First-principles data

- a-Al–Si–Y–P–O (10.8 at.% Al, 10.8 at.% Si, 9.3 at.% Y, 5 at.% P and 64.2 at.% O): r2SCAN+rVV10 (remark: a learned potential made the glass) S_vib at room temperature 1.90 k_B per atom, ZPE 91.1 meV atom⁻¹
- Y4Ni3Zn in Pmm2: first-order quasi-harmonic phonons in HSE06 (with r2SCAN's k-mesh correction) HSE06 direction-averaged linear CTE at room temperature 12.7 ppm/K, average linear CTE (300–1000 K, HSE06) 13.2 ppm/K, mode-averaged Gruneisen parameter ⟨γ⟩ from HSE06 at room temperature 1.39, HSE06 thermal pressure coefficient at room temperature 2.70 MPa/K, HSE06-calculated bulk modulus in the Reuss approximation at room temperature 68.8 GPa, C_p(300 K) from HSE06 200.0 J/(mol K)
- AuNa2Sb2 in C2/m: r2SCAN+rVV10 E above hull 18 meV atom⁻¹, cohesive energy 2.73 eV atom⁻¹, DOS at the Fermi level 0.30 per eV per atom, bare electronic specific heat coefficient γ 3.50 mJ/(mol K²), density 6.27 g/cm³, DFT+SOC formation energy -0.400 eV atom⁻¹
- La3AsS2 in I4/mmm: a learned potential, quasi-harmonic to first order, at constant pressure, without any electrons' part, on a structure that the potential relaxed and DFT didn't constant-pressure heat capacity at room temperature from a machine-learning potential 143.4 J/(mol K)
- NiFeAs in P4/nmm: r2SCAN meta-GGA E above hull 77 meV atom⁻¹, DOS at the Fermi level 0.69 per eV per atom, bare electronic specific heat coefficient γ 4.86 mJ/(mol K²), density 8.13 g/cm³
- RuMoV6 in Amm2: r2SCAN meta-GGA E above hull 36 meV atom⁻¹, cohesive energy 5.18 eV atom⁻¹, DOS at the Fermi level 1.04 per eV per atom, bare electronic specific heat coefficient γ 19.68 mJ/(mol K²), density 7.74 g/cm³
- LaCo2SiAs in I4mm: PBEsol+DMFT Sommerfeld coefficient γ 39.750 mJ/(mol K²)
- InNi2Y2 in Immm: PBEsol+DMFT Sommerfeld coefficient γ 10.375 mJ/(mol K²)